Simulation summary

With DFT-r2SCAN, we obtain for a (102)-oriented surface of Cd3BeSe4 (I-42m, No. 121) a surface energy of 0.4 J/m². Calculations on a (11-20)-oriented surface of Cr2Se3 (chromium sesquiselenide) (P-31c, No. 163) with DFT-r2SCAN yield a surface energy of 0.8 J/m². Calculations on the (11-3) surface of Ba2Mn2O5 (C2) with DFT-r2SCAN (remark: may be polar) yield a surface energy of 1.0 J/m². With DFT-r2SCAN, we obtain for a (100)-oriented surface of RuCoNi (C2/m, No. 12) (10.5 Å film) a surface energy of 2.5 J/m². Calculations on the (11-20) surface of Sb4Te3Se3 (R3m) with r2SCAN+D4 yield a surface energy of 0.5 J/m². Calculations on a (11-2)-oriented surface of Ti5Ga2 (P2_1/m, No. 11) with DFT-PBEsol yield a surface energy of 2.2 J/m². Calculations on a (112)-oriented surface of CaCo4 (I4/mmm, No. 139) with DFT-r2SCAN yield a surface energy of 1.6 J/m². Calculations on a (103)-oriented surface of CuGaAl4Se8 (P-42m, No. 111) (outermost layer 2 Se, subsurface 2 Al) with DFT-r2SCAN yield a surface energy of 0.6 J/m². With r2SCAN+rVV10, we obtain for a (010)-oriented surface of Hf2N2O (P2_1/m, No. 11) (5.1 Å film) a surface energy of 2.4 J/m². With r2SCAN+rVV10, we obtain for the (31-1) surface of Sr2Hf3S8 (C2/m) a surface energy of 0.6 J/m². Calculations on a (131)-oriented surface of Nb3Be2B4 (Cmmm, No. 65) with DFT-r2SCAN yield a surface energy of 2.7 J/m². With r2SCAN+U, we obtain for the (012) surface of NiC2O4 (P21/c) a surface energy of 0.4 J/m². Calculations on a (010)-oriented surface of ZnSnSbP (Cc, No. 9) with DFT-r2SCAN yield a surface energy of 0.6 J/m². Calculations on a (201)-oriented surface of NiPSe (P2_13, No. 198) (no spin) with DFT-r2SCAN yield a surface energy of 0.7 J/m². Calculations on a (201)-oriented surface of Re17OsGeAs41 (Cm, No. 8) with r2SCAN+rVV10 yield a surface energy of 1.3 J/m². Calculations on a (0001)-oriented surface of Ni3Tl2S2 (R-3m, No. 166) with r2SCAN+rVV10 yield a surface energy of 0.6 J/m². With DFT-r2SCAN, we obtain for a (110)-oriented surface of B2 PdIn a surface energy of 0.9 J/m². Calculations on a (100)-oriented surface of Mg4Te3Se (P-43m, No. 215) with r2SCAN+rVV10 yield a surface energy of 0.7 J/m². With DFT-r2SCAN, we obtain for the (10-1) surface of SrMgP3O2N5 (P21/c) (ending in P over 2 N, O, SrMgN, P2O, 2 N, 2 N, P2O, SrMgN, O, 2 N, P, P, 2 N, O, SrMgN and P2O) a surface energy of 1.9 J/m². With WC, we obtain for a (100)-oriented surface of Ag2GaAl6 (C2/m, No. 12) (8.5 Å film) (remark: doubtful: it includes the strain energy of another functional's geometry) a surface energy of 1.0 J/m². Calculations on a (100)-oriented surface of Pd4AgSn (C2/m, No. 12) (12.6 Å film) with DFT-HSE06 (remark: doubtful: it includes the strain energy of another functional's geometry) yield a surface energy of 1.3 J/m². With DFT-r2SCAN, we obtain for a (110)-oriented surface of Rb3AuPb4 (Pmmn, No. 59) a surface energy of 0.2 J/m². Calculations on a (001)-oriented surface of Cu7Al2O10 (P-1, No. 2) with r2SCAN+U+rVV10 yield a surface energy of 0.7 J/m². Calculations on a (110)-oriented surface of Sr3Ta2O8 (C2/c, No. 15) (outermost layer SrO2, subsurface O) with DFT-r2SCAN yield a surface energy of 0.6 J/m².